Computed values

crystal & symmetry & case & theory & remark & result \\
\hline
Hf3 In1 Ru4 & R-3m, No. 166 & (11-20)-oriented surface & r2SCAN & - & surface energy γ 2.3 J m⁻² \\
TiCu3 & P63/mmc & - & PBEsol & - & min. optical phonon freq. at Γ (imag. as negative) 60.45 cm-1 \\
PtTe$_{2}$ monolayer/Tl(0001) interface & - & - & r2SCAN+rVV10 with HSE06 band edges & this method failed a lab check: a barrier's change between two contacts, against spectra & Φ$_{Bn}$ 0.545 eV; Φ$_{Bp}$ 0.107 eV \\
Sr2MgGa7 & P-4m2 & - & r2SCAN & - & mean density of states in a window of roughly ±0.4 eV centred on E$_{F}$ 0.221 states/eV per atom \\
C4 Mo1 Ta4 & I4/m, No. 87 & - & r2SCAN & - & bulk elastic modulus 292 GPa \\
B2 Ir7 Y3 & R-3m, No. 166 & - & r2SCAN & - & modulus of elasticity in shear 85 GPa; Young's modulus E 226 GPa \\
Co2NiPdN & P4/mmm & - & r2SCAN & - & shortest Co–N bond length 1.89 angstrom; shortest Ni–N bond length 1.91 angstrom; shortest Ni–Pd bond length 2.67 angstrom \\
Ba2Zn2SiIn & P-6m2 & - & HSE06 & - & mean atomic volume 30 Å3/atom \\
Ag1 S1 Sc2 & Cmcm, No. 63 & - & r2SCAN & - & elastic stiffness C11 129 GPa; elastic stiffness C12 55.9 GPa; elastic stiffness C13 85.1 GPa; elastic stiffness C22 162 GPa; elastic stiffness C23 70.6 GPa; elastic stiffness C33 133 GPa \\
F8 Mg1 Zn3 & Cm, No. 8 & electrons & r2SCAN with spin–orbit coupling & - & S at carrier concentration 1e+18 cm⁻³ and T = 900 K -554 μV/K; S at carrier concentration 1e+19 cm⁻³ and T = 900 K -357 μV/K; S at carrier concentration 1e+20 cm⁻³ and T = 900 K -172 μV/K \\
CaTeO3 & Pca21 & - & r2SCAN+rVV10 & - & modulus of elasticity in shear 16.6 GPa; Young's modulus E 42.0 GPa; Poisson's ratio 0.27; mass density 4.26 g cm⁻³; bulk modulus −V(∂P/∂V) 28.0 GPa; universal anisotropy index (5G_V/G$_{R}$ + K$_{V}$/K$_{R}$ − 6) 1.4 \\
B2 Cu3 H3 O15 P3 & Cc, No. 9 & - & r2SCAN & - & E$_{form}$ -1.8 eV/atom \\
Ag2 Cd1 Se2 Sn1 Te2 & Fmm2, No. 42 & - & r2SCAN+rVV10 & - & bulk elastic modulus 47 GPa \\
Au2 Ir1 La5 & Pbam, No. 55 & - & r2SCAN & - & Bader volume averaged over La sites 26.5 Å^3; Bader volume averaged over Ir sites 33.6 Å^3; Bader volume averaged over Au sites 37.5 Å^3 \\
YNi2GeAs & I4mm & on the lattice of YNi2GeP & vdW-DF3-opt1 & - & mean density of states in a window of roughly ±0.2 eV centred on E$_{F}$ 0.428 states/eV per atom \\
Pt2SbTe2 & P63/mmc & - & r2SCAN+rVV10 & - & R at λ = 450 nm 59 %; R at λ = 550 nm 53 %; R at λ = 633 nm 51 %; R at λ = 650 nm 53 % \\